DFT results

Compound & Case & Theory & Refractive index at 1550 nm (for photon energies below the direct gap) & Birefringence Δn at 1550 nm for a photon energy below the direct gap \\
\hline
chalcopyrite BeSnAs2 & gap: HSE06, wavelength: 1550, thickness: 500 & r2SCAN with independent particles and HSE06's gap, at 1550 nm & 3.36 & 0.160 \\